| compound | symmetry | system | functional | remark | result |
|---|---|---|---|---|---|
| bixbyite Sc<sub>2</sub>O<sub>3</sub> | - | interstitial nickel diffusion, 2+ charge state, unpaired electrons: 2 | RPA+ on r²SCAN's orbitals | this method missed its lab check | migration energy E<sub>m</sub> for 3D transport 1.83 eV |
| ZnO | - | Cu migration by the interstitial mechanism, wurtzite, charge +1 | r²SCAN | this method missed its lab check | barrier height for (0 0 1) in-plane migration 0.47 eV |
| Cd<sub>4</sub>Te<sub>3</sub>Se | #215 | interstitial selenium diffusion, path: the easiest | HSE06 on a learned potential's paths | - | diffusion barrier 0.61 eV |
| ordered zincblende SiGe | - | interstitial fluorine diffusion, 1- charge state | HSE | not checked against measurements | migration energy E<sub>m</sub> for 3D transport 0.93 eV |
| InP | - | B migration by the interstitial mechanism, zinc-blende, charge +1 | HSE | - | migration energy E<sub>m</sub> for 3D transport 0.92 eV |
| rutile TiO<sub>2</sub> | - | oxygen diffusion via vacancies, 2+ charge state | CCSD(T) embedded in RPA+ | In 72 sites r2SCAN's value is 1.66 eV, so it may not be converged with the cell's size; r2SCAN's value in the smaller cell, where this and the later corrections are taken, differs from the larger cell's by 0.22 eV; not checked against measurements | E<sub>m</sub> (third-shortest jump, 2.95 Å) 1.88 eV |
| GaP | - | Mg migration by the interstitial mechanism, zinc-blende, charge +2 | RPA+ on HSE06's orbitals | - | migration energy E<sub>m</sub> for 3D transport 1.05 eV |
| θ-Al<sub>2</sub>O<sub>3</sub> | - | interstitial tin diffusion, 4+ charge state | r²SCAN | r2SCAN's barrier changed by +0.51 eV from the smaller supercell to the larger, so it may not be converged in the cell's size; In r2SCAN a form with the displaced host atom further from the guest, or the host further rearranged, lies up to 0.4 eV below the lowest compact form; The r2SCAN search in 100 sites also met a path whose top is at only about 1.6 eV | migration barrier height along [0 0 1] 2.20 eV; activation barrier for migration along the (1 0 0) plane (upper bound) 2.58 eV; upper bound on the 3D migration barrier 2.76 eV |
| bixbyite In<sub>2</sub>O<sub>3</sub> | - | fluorine–vacancy pair moving on the oxygen sublattice, 3+ charge state | RPA+ on r²SCAN's orbitals | The guest and the vacancy have formal charges of one sign, so they may repel, and be kept together only by the definition; this method missed its lab check | migration energy E<sub>m</sub> for 3D transport 1.07 eV |
| Si | - | H migration by the interstitial mechanism, diamond-cubic, charge +1 | HSE | - | migration energy E<sub>m</sub> for 3D transport 0.51 eV |
| GeO2 | P3121 | Be migration by the interstitial mechanism, α-quartz, charge +2 | r²SCAN | - | migration barrier height along [0 0 1] 0.49 eV; upper bound on the 3D migration barrier 1.34 eV |
| BeO | P63mc | S migration by the interstitial mechanism, wurtzite, charge +2 | r²SCAN | - | migration barrier height along [1 1 0] 0.72 eV; activation barrier for migration along the (0 0 1) plane (upper bound) 0.82 eV; upper bound on the 3D migration barrier 1.35 eV |
| ordered inverse spinel Mg<sub>2</sub>TiO<sub>4</sub> | - | interstitial oxygen diffusion, path: the easiest | HSE06 on a learned potential's paths | - | diffusion barrier 0.27 eV |
| ZnTe | - | Fe migration by the interstitial mechanism, zinc-blende, charge 0, unpaired electrons: 2 | RPA+ on HSE06's orbitals | The search reached its limit of time before it had tried every likely hop, so a lower path is likelier than usual; By HSE06's final energies the form with 4 unpaired electrons is 0.06 eV lower, but its own barrier failed a test; this method missed its lab check | migration energy E<sub>m</sub> for 3D transport 0.51 eV |
| orthorhombic Si<sub>2</sub>N<sub>2</sub>O | - | interstitial chlorine diffusion, 1+ charge state | r²SCAN | - | migration barrier height along [0 0 1] 0.76 eV |
| 3C-SiC | - | sulfur–vacancy pair moving on the silicon sublattice, 1+ charge state, unpaired electrons: 1 | r²SCAN | - | migration barrier for 3D percolation 5.63 eV; highest transition-state energy among solute hops 1.48 eV |